Computed values

compound	space group	case	functional	remark	result
ScZr₃Mo₈	No. 160	-	r2SCAN	-	CIELAB lightness 85; a* -2; CIELAB b* 3; C* value in CIELAB color space 3
Hf₃CuZn₁₂	No. 123	-	r2SCAN	-	V_zz at the Cu nucleus -0.90 ×10²¹ V/m²; (V_xx − V_yy)/V_zz at the Cu site 0.00; magnitude of the Cu quadrupole coupling constant 4.80 MHz; highest pure quadrupole resonance frequency of copper 2.40 MHz
Sn₄C₂TeSe	No. 187	-	r2SCAN	-	unit-cell edge length a 3.745 angstrom; c 13.39 angstrom; density 7.205 g/cc; average nearest-neighbor distance 2.629 angstrom; d_min(C–first shell) 2.504 angstrom; longest C bond length in the first coordination shell 2.509 angstrom
4H-SiC	No. 186	C-site F adjacent to a Si-site vacancy	r2SCAN	v_Si can rearrange into a lower defect	binding energy ((F_C-V_Si)²⁺ from F_C²⁺ + V_Si⁰, energy released on pairing) 3.92 eV; binding energy ((F_C-V_Si)⁺ from F_C⁺ + V_Si⁰, energy released on pairing) 4.26 eV; binding energy ((F_C-V_Si)⁰ from F_C⁺ + V_Si⁻, energy released on pairing) 3.83 eV; binding energy ((F_C-V_Si)⁻ from F_C⁺ + V_Si²⁻, energy released on pairing) 4.16 eV; binding energy ((F_C-V_Si)²⁻ from F_C⁺ + V_Si³⁻, energy released on pairing) 4.27 eV; binding energy ((F_C-V_Si)³⁻ from F_C⁰ + V_Si³⁻, energy released on pairing) 4.18 eV
Fe₂Co₃Ni₂	No. 160	(11-20) surface plane, 4.9 Å film	r2SCAN	-	specific surface energy 2.44 J m⁻²
Cr4RhPd	F-43m	-	r2SCAN	-	V_zz at the Cr nucleus -1.45 ×10²¹ V/m²; (V_xx − V_yy)/V_zz at the Cr site 0.46; magnitude of the Cr quadrupole coupling constant 5.25 MHz; highest pure quadrupole resonance frequency of chromium 2.72 MHz; V_zz at the Rh nucleus -2.62 ×10²¹ V/m²; (V_xx − V_yy)/V_zz at the Rh site 0.94
Na₂ZrBr₆	No. 162	-	r²SCAN+rVV10	-	heat of formation -1.69 eV per atom
LaPt2Ga	P63/mmc	-	r2SCAN	-	DOS(E_F) 0.43 per eV per atom
Mg₃Rh₄Sn	No. 123	-	r2SCAN	-	V_zz at the Rh nucleus 1.35 ×10²¹ V/m²; (V_xx − V_yy)/V_zz at the Rh site 0.52; V_zz at the Sn nucleus 1.34 ×10²¹ V/m²; (V_xx − V_yy)/V_zz at the Sn site 0.00
K₃Na₃ZnF₈	No. 166	-	r²SCAN with spin–orbit coupling	-	SOC-induced valence-band spin splitting 0.00 meV; valence-band spin-splitting coefficient α 0.00 eV Å; conduction-band spin splitting Δ_c 0.00 meV; k-linear conduction-band spin-splitting coefficient 0.00 eV Å
Mg₂ZrSnO₆	No. 146	-	r2SCAN	-	centre wavenumber of the strongest Raman band 452 cm-1; percentage of the total Raman spectral area in the strongest line 17; Raman efficiency dS/dΩ of the most intense line 41 ×10⁻⁹ per cm per sr; total Raman scattering efficiency S 240 ×10⁻⁹ per cm per sr; mean ε_∞ 3.84
Ca6FeN5	Pbcm	-	r2SCAN	-	heat of formation -0.95 eV per atom
Sr2Ru2Rh3B4	Fmmm	-	r2SCAN	-	absorption cross section per particle volume (C_abs/V) for a small sphere immersed in water, 400 to 700 nm 19 μm²/μm³; absorption cross section per particle volume (C_abs/V) for a small sphere immersed in water, 700 to 1350 nm 6.7 μm²/μm³
Sr3Pd4Sb4	Pmmm	-	r²SCAN+rVV10	-	DOS(E_F) 0.29 per eV per atom
Nb₄WSe₁₀	No. 160	-	r²SCAN+rVV10	-	volume dependence of the magnetic moment, ∂ln m/∂ln V 1.01; B 35.7 GPa
Ta₆W₅Rh	No. 71	-	r2SCAN	-	ε_2^inter(3 eV) 17; ε_2^inter(5 eV) 17